r²SCAN gives LaMg$_2$Ag$_4$ in I4/mmm an E$_{form}$ of -0.3 eV/atom.
GGA-PBEsol gives NiCo$_2$In$_3$ in P4/mmm a theoretical electronic band gap of 0.0 eV.
r2SCAN+U gives a (010)-oriented double perovskite Ca$_2$NiWO$_6$ surface (O-terminated, with O beneath, from the bulk band edges) a surface ionization potential of 6.8 eV.
optPBE-vdW predicts that BiSb$_5$O$_8$S in P1 has an effective mass of electrons of 0.63 mₑ.
optB88-vdW gives SrMgIn$_2$Zn$_2$ in P-3m1 (in the SrMgAg$_2$Zn$_2$ lattice) a theoretical electronic band gap of 0.0 eV.
r2SCAN+SOC predicts that KZnGaCl$_4$ in P2$_1$/m has a spin splitting ΔE$_{VB}$ of 0.00 meV, a spin-splitting parameter α of the valence band of 0.00 eV Å, a CB spin splitting of 0.00 meV and a CB spin-splitting coefficient α of 0.00 eV Å.
r2SCAN+U gives Li2PbUBr8 in P-1 a net spin moment of 0.2 μB per atom.
r²SCAN gives Ta2Ni2GeSi in Pmc21 a single-crystal elastic constant C44 of 80.0 GPa, a single-crystal elastic constant C55 of 102 GPa and a single-crystal elastic constant C66 of 137 GPa.
r²SCAN gives Ba$_2$CoPdN in P4/mmm a Re ε$_r$ at 633 nm wavelength of 6.5 and an ε″(633 nm) of 17.
r²SCAN gives LaMgPd in P-62m a La 5d orbital occupancy per atom of 2.4, a centre of gravity of the occupied La 5d states with respect to the Fermi energy of -1.91 eV, a La 4f orbital occupancy per atom of 0.2, a centre of gravity of the occupied La 4f states with respect to the Fermi energy of -1.83 eV, a Pd 4d orbital occupancy per atom of 9.4 and a centre of gravity of the occupied Pd 4d states with respect to the Fermi energy of -3.32 eV.
DD-RSH-CAM predicts that Ta$_{\mathrm{Y}}$ in M-YTaO$_4$ in C2/c has a charge-state transition level (2+/+) referenced to the VBM of 4.45 eV and a charge-state transition level (2+/+) under the CBM of 2.53 eV.
r²SCAN gives HfNi$_2$Si$_2$ in I4/mmm a reflectance trough wavelength of 480 nm and a R at the reflectance dip of 39 %.
r2SCAN+rVV10 with HSE06 band edges predicts that N on Se's site in In6Se7 in P21/m (site 2e at 0.16 0.25 0.49) has an acceptor ionization energy (0/-) of 0.00 eV and a charge-state transition level (0/-) under the CBM of 0.30 eV.
r2SCAN+rVV10 gives NiPdS4 in C2/c (at 300 K) a 50% thermal conductivity accumulation frequency at 100 nm grain size of 73 cm^-1 and a 90% thermal conductivity accumulation frequency at 100 nm grain size of 167 cm^-1.
GGA-PBEsol predicts that chalcopyrite CuBSe$_2$ ((001) in-plane biaxial strain of +0.5%) has a static dielectric constant κ of 11.
r²SCAN gives pyrochlore Nd$_2$Pt$_2$O$_7$ a single-crystal elastic constant C11 of 299 GPa, a single-crystal elastic constant C12 of 154 GPa and a single-crystal elastic constant C44 of 102 GPa.
r²SCAN predicts that PtTi$_4$S$_8$ in C2/m has an imaginary part of the interband dielectric function at 0.5 eV of 33, an imaginary part of the interband dielectric function at 0.75 eV of 30, an imaginary part of the interband dielectric function at 1 eV of 26, an imaginary part of the interband dielectric function at 1.25 eV of 14, an imaginary part of the interband dielectric function at 1.5 eV of 11 and an imaginary part of the interband dielectric function at 2 eV of 11.
r2SCAN+rVV10 predicts that La$_4$BiAsS$_2$ in P2/m has a N(E$_F$) with SOC of 0.41 per eV per atom.
r²SCAN predicts that BaPt$_2$GaGe in I4mm has an absorption cross section per unit volume of a small sphere in water from 400 to 700 nm of 27 μm²/μm³ and an absorption cross section per unit volume of a small sphere in water from 700 to 1350 nm of 7.1 μm²/μm³.
r²SCAN gives MnPd$_7$Sb$_2$As$_2$ in I4/mmm an average Bader volume of Mn of 11.0 Å3, an average Bader volume of Pd of 18.0 Å3, an average Bader volume of Sb of 24.5 Å3 and an average Bader volume of As of 20.6 Å3.
HSE06 gives Ca$_{\mathrm{Al}}$ in wurtzite AlN in P6$_3$mc (remark: shallow levels aren't counted) a highest stable q of 1 e and a lowest stable charge state of -1 e.
r²SCAN predicts that TiNb in Pmma has an avg. Bader charge (Ti) of 0.65 e and an avg. Bader charge (Nb) of -0.65 e.
r²SCAN predicts that LaNdAl$_2$O$_6$ in Imm2 has a m*$_{DOS}$ (electrons) of 0.61 mₑ, a CB effective density of states at 300 K of 1.2e+19 cm^-3, a CB1–CB2 separation of 0.55 eV, a m$_h$ of 1.8 mₑ, a density-of-states mass m$_d$* for holes of 4.1 mₑ and a N$_v$ at 300 K of 2.1e+20 cm^-3.
r2SCAN+rVV10 predicts that SrFeC in P4/nmm has a number of interstitial electrons per formula unit of 0.19.